crystal  space group  method  result
Nb$_{6}$PtAl  #200  DFT-PBEsol  unit cell volume 135.1 Å³; number of formula units Z 1
SrPbSSe  #160  hybrid DFT (HSE06)  cell volume (hexagonal axes, Z = 3) 344.6 Å³; volume per atom 28.71 Å³
Ca2Ti2O5  Pmmm  MACE-MPA-0 (machine-learned potential)  unit-cell volume 116.2 Å³; number of formula units Z 1
In$_{2}$Ga$_{2}$AlAs$_{5}$  #119  HISS  cell volume V 490.8 Å³; number of formula units Z 2
fcc Sn  -  r2SCAN+rVV10  volume of the unit cell (4 atoms) 107.3 Å³
HfTiC2  Cm  DFT-PBE  unit cell volume 274.5 Å³; number of atoms in the cell 24
Zr$_{3}$N$_{4}$  #220  DFT-PBEsol  volume of the conventional unit cell (28 atoms) 435.7 Å³; volume per atom 15.56 Å³
Ag$_{5}$Ni$_{2}$F$_{12}$  #12  r2SCAN+U  cell volume (Z = 2) 525.2 Å³
AuAlI4  R-3m  DFT (LDA)  volume of the conventional unit cell (hexagonal axes) 541.7 Å³; number of atoms in the cell 18; volume per atom 30.10 Å³
CdCl2-type CoCl$_{2}$  -  optB88-vdW  unit cell volume (hexagonal axes) 184.0 Å³; number of atoms in the cell 9
HfSiO4  I41/amd  MACE-MPA-0 (machine-learned potential)  unit cell volume 264.1 Å³; number of atoms in the cell 24; volume per atom 11.00 Å³
CH6F6N3P  R-3m  rVV10  cell volume (hexagonal axes) 938.3 Å³; number of formula units Z 6
α-MoB$_{2}$  #191  DFT (r2SCAN)  unit-cell volume 26.19 Å³; number of atoms in the cell 3
MgO  F-43m  DFT (r2SCAN)  conventional cell volume 94.68 Å³; number of atoms in the cell 8; volume per atom 11.83 Å³
Sc$_{2}$CuGa$_{3}$  #156  DFT-PBEsol  conventional cell volume (6 atoms) 100.6 Å³
MoCr$_{2}$  #227  DFT (r2SCAN)  conventional cell volume (24 atoms) 308.4 Å³; volume per atom 12.85 Å³
LaCe$_{3}$Pr$_{2}$N$_{6}$  #12  DFT (r2SCAN)  volume of the conventional unit cell (Z = 2) 408.5 Å³
red ZnP$_{2}$  -  DFT (r2SCAN)  conventional cell volume 471.8 Å³; number of formula units Z 8
LuScSi2  Amm2  DFT-PBEsol  unit cell volume 148.2 Å³; number of formula units Z 2; volume per atom 18.52 Å³
NaSr$_{2}$SiI  #99  DFT (r2SCAN)  cell volume V (Z = 1) 217.3 Å³; volume per atom 43.47 Å³
Ti$_{6}$Mn$_{3}$TlCd$_{2}$  #65  PET-OMat-S (machine-learned potential)  conventional cell volume 390.9 Å³; number of formula units Z 2; volume per atom 16.29 Å³
RhPd$_{3}$H$_{4}$  #221  DFT-PBEsol  cell volume V 66.56 Å³; number of formula units Z 1; volume per atom 8.320 Å³
Mg$_{3}$Zn$_{2}$O$_{5}$  #166  SevenNet-l3i5+D3(BJ) (machine-learned potential)  cell volume (hexagonal axes) 287.2 Å³; number of formula units Z 3
LaPdGe$_{2}$Si  #107  r2SCAN+rVV10+SOC  volume of the conventional unit cell 193.5 Å³; number of formula units Z 2